Simulation summary

formula & space group & case & theory & remark & result \\
\hline
MgCeTeO₆ & P-31c & - & DFT-r2SCAN & - & mean atomic volume 12.6 A^3/atom \\
In₇Pt₂Sr & I4/mmm & - & DFT-r2SCAN & - & number of electrons in occupied 5d states per Pt atom 9.1; DOS-weighted average of E − E_F over occupied Pt 5d states -3.33 eV; number of electrons in occupied 5s states per In atom 1.2; DOS-weighted average of E − E_F over occupied In 5s states -5.20 eV; number of electrons in occupied 5p states per In atom 1.9; DOS-weighted average of E − E_F over occupied In 5p states -2.95 eV \\
Y2Co2Si & C2/c & - & DFT-r2SCAN & - & ρ × λ (worst axis) 45.1 ×10⁻¹⁶ Ω m² \\
GaNi₆Ta & P-6m2 & - & DFT-PBEsol & - & electron-phonon resistivity at 300 K 31.3 μΩ cm \\
Mo₂ScCsO₈ & P-3m1 & - & DFT-r2SCAN & - & magnitude of the Sc quadrupole coupling constant 3.51 MHz; highest Sc NQR frequency 0.753 MHz; Mo-site V_zz 2.44 ×10²¹ V/m²; asymmetry parameter of the electric field gradient at Mo 0.00; magnitude of the Mo quadrupole coupling constant 1.30 MHz; highest Mo NQR frequency 0.389 MHz \\
orthorhombic Sr2Si & Pnma & C on Si's site, in the growth that favours it most & r²SCAN with HSE06 band edges & - & formation energy ΔE_f with the Fermi level at the center of the bandgap 1.86 eV \\
Sr2NiAgP2 & P-6m2 & - & DFT-r2SCAN & - & L* 64; CIELAB red-green coordinate a* -1; CIELAB b* (+ yellow, − blue) 1; metric chroma C*_ab 2 \\
Mn₄MgO₈ & R-3m & - & r²SCAN+SOC & - & magneto-crystalline anisotropy energy density K_MCA 0.31 MJ/m³; magneto-crystalline anisotropy energy E_MCA 0.071 meV per magnetic atom \\
Ga₂CaS₄ & Fddd & Li atom occupying a Ca lattice site, 8b (0.12 0.12 0.62), allowed μ_i giving the lowest defect E_form & r²SCAN with HSE06 band edges & further charges may be stable & formation energy ΔE_f with the Fermi level at the center of the bandgap 0.28 eV \\
a-Zr₀.₉Ge₀.₁O₂/GaN gate stack & - & - & DFT-r2SCAN & a learned potential made the glass & insulator density 5.17 g cm⁻³; ion-clamped dielectric constant of the insulator 4.40 \\
NaPuS₂O₈ & I-4 & - & DFT-r2SCAN & - & convex hull distance ΔE_hull 0.0 meV/atom; cohesive energy (E_coh) 4.86 eV/atom; density 5.44 g cm⁻³; formation enthalpy with spin-orbit coupling -2.100 eV/atom \\
AuScO₃ & Cmmm & neutral interstitial Au, 30-atom supercell, elemental reference states & vdW-DF2 & doubtful: it includes the strain energy of another functional's geometry & formation enthalpy 4.97 eV \\
ThPo₂ & P-3m1 & - & HSE06+D3 & - & ΔH_f -0.96 eV/atom \\
ZrMgO₃ & R-3 & at T = 600 K & DFT-r2SCAN & - & median mean free path Λ of thermal energy carriers 23 nm; κ-weighted median phonon speed 3.9 km/s; median phonon scattering time for heat-carrying modes 4.8 ps \\
ThTlRbCl₆ & P-31c & - & r²SCAN+rVV10 & - & average volume of rubidium atoms by Bader partitioning 29.0 Å3; average volume of thallium atoms by Bader partitioning 33.5 Å3; average volume of thorium atoms by Bader partitioning 20.1 Å3; average volume of chlorine atoms by Bader partitioning 36.0 Å3 \\
CrMnF₅ & C2/c & - & r²SCAN+U & - & VB effective density of states at 300 K 1.4e+20 per cm³; spacing between the uppermost valence band and the next one of like spin 0.33 eV; E_VBM − E_VBM(opposite spin) 2.67 eV \\
HfO₂ & - & V_O migration, monoclinic, charge state +2 & DFT-r2SCAN & not checked against measurements & activation barrier for one jump of 2.65 Å (third-shortest jump length) 0.88 eV \\
Al₂MgCa₄Si₃O₁₄ & P1 & - & GW (G0W0@r²SCAN) & - & theoretical E_g (direct) 7.74 eV; renormalisation factor Z at the valence-band maximum 0.79; QP weight at the CBM 0.86 \\
LaRh (010)/Cu₃NbS₄ (110) interface & - & - & r²SCAN+rVV10 & - & minimum interfacial distance 2.25 Å; interface dipole potential -2.65 eV \\
Al₂Ca₃O₆ & I4/mmm & at T = 300 K & DFT-r2SCAN & - & percentage ratio of third-order to harmonic forces under classical thermal sampling 13; percent 4-phonon contribution to τ⁻¹ of heat-carrying phonons 14; percentage of lattice thermal conductivity from wave-like tunnelling 11 \\
VZrSi & P4/nmm & neutral vacancy on the Si sublattice, Si-rich chemical potentials & DFT-r2SCAN & - & formation energy before geometry optimization 4.30 eV; total magnetic moment change ΔM 0.0 Bohr magnetons \\
Ba2MgIn3 & Cm & -0.75% biaxial strain in the (001) plane & SevenNet-l3i5 (machine-learned potential) & - & mean atomic volume 33.3 A^3/atom \\
1L-SnS on a NiSi₂ (111) electrode & - & - & r²SCAN+rVV10 with HSE06 band edges & this method failed a lab check: a barrier's change between two contacts, against spectra & electron barrier height 0.877 eV; hole barrier height 1.261 eV \\
HoRuGe & Pnma & - & DFT-r2SCAN & - & bare conduction-electron plasma energy E_p 3.00 eV; smallest principal value of unscreened ħω_p 2.12 eV; lowest plasmon energy ħω_pl 17.12 eV; solar absorptance α_s (opaque) 49 %; daylight transmission at 10 nm thickness 28 %; energy width ΔE of the hyperbolic window 0.00 eV \\